DFT results

[MACE-MPA-0 (machine-learned potential)] Na2NbBiO6 (R3): conventional cell volume (hexagonal axes) = 426.7 Å³, number of atoms in the cell = 30
[r²SCAN] Ag2RuO2(AsO4) (P-1): unit cell volume = 265.6 Å³, number of formula units Z = 2
[PET-MAD-S 1.6 (machine-learned potential)] Cd2SbI (P4/mmm): conventional cell volume (4 atoms) = 116.3 Å³, volume per atom = 29.06 Å³
[r2SCAN+SOC] Rb2AuCl (Cmcm): cell volume V = 585.6 Å³, number of formula units Z = 4
[r²SCAN] MoC2 (P6222): volume of the unit cell = 78.80 Å³, number of atoms in the cell = 9
[LDA] SrCaTe2 (P4/mmm): cell volume V = 130.2 Å³, number of formula units Z = 1, volume per atom = 32.55 Å³
[r²SCAN] NbTaN2 (P-3m1): unit-cell volume = 43.19 Å³, number of formula units Z = 1, volume per atom = 10.80 Å³
[GGA-PBEsol] PtPbSeTe (P4/mmm): cell volume (Z = 1) = 95.68 Å³